DFT results

Ti3Fe4Ga (space group P4/mmm)
functional: SCAN
remark: doubtful
density of states within about 0.2 eV of the Fermi level: 0.378 states/eV per atom

HfBiTe, two-dimensional crystal, bilayer, one layer rotated by 180°, Te directly above Hf
functional: r2SCAN+D3(BJ)
density of states within about 0.2 eV of the Fermi level: 0.433 states/eV per atom
binding energy of the two layers: 0.406 J/m²

1T-PdS2, using the PdSe2 cell parameters
functional: r2SCAN+D3(BJ)
density of states within about 0.2 eV of the Fermi level: 0.278 states/eV per atom
mean Fermi velocity: 3.182 10⁵ m/s

Ba4CuZn (space group P4/mmm), using the Ba4AgZn cell parameters
functional: DFT-PBEsol
density of states within about 0.2 eV of the Fermi level: 1.138 states/eV per atom
Drude plasma energy (mean over directions): 3.251 eV
Drude plasma energy (in the basal plane): 3.484 eV
Drude plasma energy (along c): 2.724 eV
resistivity times mean free path, ρλ (mean over directions): 17.69 10⁻¹⁶ Ω m²
resistivity times mean free path, ρλ (in the basal plane): 15.01 10⁻¹⁶ Ω m²

Ti2AgCu3(11-20) (space group P3m1), 8.1 Å thick film
functional: DFT (LDA)
density of states within about 0.2 eV of the Fermi level: 0.912 states/eV per atom

MoFe2Al(110) (space group Fm-3m), 6.1 Å thick film
functional: DFT-r2SCAN
remark: not the ground state; doubtful
density of states within about 0.2 eV of the Fermi level: 1.041 states/eV per atom
spin polarisation near the Fermi level: -23.81 %
largest spin moment on one atom: 2.023 μB

Ag4CaAs2 (space group R-3m), using the Ag4CaSb2 cell parameters
functional: vdW-DF-cx
density of states within about 0.2 eV of the Fermi level: 0.103 states/eV per atom

RhCu7 (space group Fm-3m), biaxial ε∥ = +2%, (001) plane
functional: DFT-PBEsol
density of states within about 0.2 eV of the Fermi level: 0.445 states/eV per atom
energy relative to the unstrained cell: 3.425 meV/atom
mean in-plane stress, positive in tension: 2.370 GPa

Y3PdCu2(110) (space group P4/mmm), 4.9 Å thick film
functional: DFT-r2SCAN
density of states within about 0.2 eV of the Fermi level: 0.864 states/eV per atom

Hf5Pd3 (space group P4/mmm)
functional: r2SCAN-L
density of states within about 0.2 eV of the Fermi level: 0.798 states/eV per atom

Se (space group Pm-3m)
functional: vdW-DF2
density of states within about 0.2 eV of the Fermi level: 0.621 states/eV per atom
mean Fermi velocity: 13.62 10⁵ m/s

AgCu (space group Pm-3m)
functional: AM05+SOC
density of states within about 0.2 eV of the Fermi level: 0.293 states/eV per atom
mean Fermi velocity: 12.30 10⁵ m/s

NbVI6 (space group P-31m), uniaxial strain ε = +0.75% along [11-20]
functional: rev-vdW-DF2
density of states within about 0.2 eV of the Fermi level: 0.902 states/eV per atom
spin polarisation near the Fermi level: 6.16 %
largest spin moment on one atom: 2.166 μB
energy relative to the unstrained cell: 0.118 meV/atom
uniaxial stress, positive in tension: 0.166 GPa

LiZr3 (space group P6_3/mmc)
functional: DFT-HSE06
remark: doubtful: the average over energy may be far from the value at the Fermi level itself, and can even change the other way
density of states within about 0.2 eV of the Fermi level: 1.040 states/eV per atom

ordered W0.5Mo0.5, (111)-oriented slab, ≈7-Å-thick layer
functional: HISS
density of states within about 0.2 eV of the Fermi level: 0.657 states/eV per atom

NiGe (space group P2_13)
functional: LDA (VWN)
remark: doubtful: the average over energy may be far from the value at the Fermi level itself, and can even change the other way
density of states within about 0.2 eV of the Fermi level: 0.426 states/eV per atom

TiIrCuAl5 (space group P3m1)
functional: rev-vdW-DF2
density of states within about 0.2 eV of the Fermi level: 0.391 states/eV per atom

BaNiS3 (space group P6_3/mmc)
functional: DFT-PBEsol
density of states within about 0.2 eV of the Fermi level: 0.334 states/eV per atom

PbCu2O3 (space group Cmmm), on the lattice of BaCu2O3
functional: DFT-r2SCAN
density of states within about 0.2 eV of the Fermi level: 0.324 states/eV per atom

CaRuC (space group P4/nmm), at 4.5 gigapascals
functional: DFT-PBEsol
density of states within about 0.2 eV of the Fermi level: 0.509 states/eV per atom

MgScCu4 (space group F-43m), [111] axis strained by +2%, remaining dimensions unchanged
functional: DFT (LDA)
density of states within about 0.2 eV of the Fermi level: 0.526 states/eV per atom
energy relative to the unstrained cell: 3.780 meV/atom
uniaxial stress, positive in tension: 4.132 GPa

HfNbS3Te (space group P3m1)
functional: MS-B86bl
remark: doubtful
density of states within about 0.2 eV of the Fermi level: 0.530 states/eV per atom

ScLaInSn (space group F-43m)
functional: BEEF-vdW
density of states within about 0.2 eV of the Fermi level: 1.073 states/eV per atom
mean Fermi velocity: 3.057 10⁵ m/s

LaScS2 (space group R3m)
functional: DFT-HSE06
density of states within about 0.2 eV of the Fermi level: 0.225 states/eV per atom